rhombohedral CoRuMo$_{2}$Ta$_{4}$ [R$\bar{3}$m, #166], neutral molybdenum antisite on the tantalum site (Mo$_\text{Ta}$) (next to 3 Co, 4 Mo and 1 Ru), 32-atom host supercell
functional: r²SCAN
avg. 1NN radial relaxation around the defect (+ outward, − inward): -0.017 angstrom
maximum atomic displacement in the host lattice: 0.040 angstrom

scandium aluminate perovskite [Pnma, #62], silicon atom occupying an aluminum lattice site (Si$_\text{Al}$), under the most favorable growth conditions for the defect
functional: r²SCAN with HSE06 band edges
remark: further charges may be stable
charge-state +1 formation energy (E$_{F}$ at the VB maximum): -3.18 eV
charge-state 0 formation energy (E$_{F}$ at the VB maximum): 2.56 eV
charge-state -1 formation energy (E$_{F}$ at the VB maximum): 9.93 eV

ilmenite-type magnesium metagermanate, antimony atom occupying a germanium lattice site (Sb$_\text{Ge}$)
functional: HSE06
remark: further charges may be stable
(+/−) CTL above the VBM: 5.13 eV
(+/−) CTL below the CBM: 0.81 eV

rhombohedral Re$_{12}$Tl$_{3}$Rb$_{6}$Cs$_{3}$Te$_{29}$Se [R3, #146]
functional: r²SCAN+rVV10
volume per atom: 36.0 Å^3/atom

orthorhombic ytterbium(II) bromide [Pbcn, #60]
functional: HSE06
computed band gap: 3.19 eV

fcc Au(110) on top of rhombohedral TlBiS$_{2}$(10$\bar{1}$4)
functional: r²SCAN+rVV10
minimum atom–atom distance between film and substrate: 2.44 angstrom
interface dipole potential step ΔV: 1.31 eV

Mg3MoN4 [C2/m], electrons
functional: r²SCAN + SOC
maximum power factor divided by relaxation time at 300 K with a Seebeck coefficient magnitude of at least 100 μV/K: 7.8 ×10¹⁰ W/(m K² s)

tetragonal B$_{2}$AsP [I$\bar{4}$2d, #122], (001) surface
functional: r²SCAN
E$_{surf}$: 2.02 J m⁻²

orthorhombic Ga$_{2}$CdRh$_{2}$La$_{3}$ [Amm2, #38]
functional: PBEsol
Debye characteristic temperature from elastic data: 188.8 K

trigonal PtMnAsO$_{6}$ [P$\bar{3}$1c, #163]
functional: HSE06
computed smallest direct gap: 1.61 eV
computed SOC-corrected band gap: 1.62 eV

CaPt3ZnAl [P2/m]
functional: PBEsol
volume per atom: 17.3 Å^3/atom

LaInO$_{3}$–SrHfO$_{3}$ heterointerface, coherently strained to (001)-oriented SrHfO$_{3}$
functional: a dielectric-dependent hybrid + SOC
valence band offset E$_{v}$(LaInO$_{3}$) − E$_{v}$(SrHfO$_{3}$): 0.635 eV
computed band gap E$_{g}$ of LaInO$_{3}$: 4.844 eV
computed band gap E$_{g}$ of SrHfO$_{3}$: 6.437 eV

orthorhombic AlRu$_{6}$Ti$_{3}$Si$_{2}$ [Fddd, #70]
functional: r²SCAN
computed band gap: 0.00 eV

hexagonal Ga$_{3}$PtPd$_{2}$Sc$_{3}$ [P$\bar{6}$2m, #189]
functional: r²SCAN
formation energy: -0.96 eV/atom

Hg5Se2Te3 [R3m]
functional: HISS
computed band gap: 0.00 eV

orthorhombic TlH$_{3}$S [Pmc2$_{1}$, #26]
functional: HSE06
computed band gap: 2.76 eV

FeMoO4F [P4/nmm]
functional: HSE06
computed band gap: 3.30 eV

BaLa3Ir [C2/m]
functional: r²SCAN
shear modulus μ: 12.6 GPa
Young's modulus (Y): 31.4 GPa
Poisson's ratio ν: 0.25
mass density: 6.11 g/cm3
bulk modulus under hydrostatic loading: 20.5 GPa
universal anisotropic index: 0.35

Zr3Ru12AlC4 [Cmmm], (001) surface
functional: RPBE
energy of nitrogen adsorption with the revised Perdew–Burke–Ernzerhof (RPBE) functional: -1.13 eV

hexagonal GaRhPu [P$\bar{6}$2m, #189]
functional: r²SCAN
gallium electric field gradient (V$_{zz}$): 2.34 ×10²¹ V/m²
EFG asymmetry (Ga): 0.97
abs(C$_{Q}$) for Ga: 9.68 MHz
highest Ga NQR frequency: 5.55 MHz

CsAuTe2Se [C2/c], (010) surface, 13.2 Å film
functional: EV93
surface electron affinity (EA): 2.58 eV

cubic Zn$_{6}$Ca$_{12}$Sr [Im$\bar{3}$, #204]
functional: r²SCAN
CIELAB lightness L*: 87
CIE a*: 1
color parameter b*: 0.00
CIELAB chroma C*: 2

orthorhombic NiYBaSe$_{3}$ [Cmcm, #63]
functional: r²SCAN+rVV10
Bader partial charge averaged over Ba sites: 1.44 e
Bader partial charge averaged over Y sites: 1.92 e
Bader partial charge averaged over Ni sites: 0.31 e
Bader partial charge averaged over Se sites: -1.22 e

rhombohedral Zn$_{6}$RhMgSr$_{2}$ [R$\bar{3}$m, #166]
functional: r²SCAN
density of states at the Fermi energy: 0.51 per eV per atom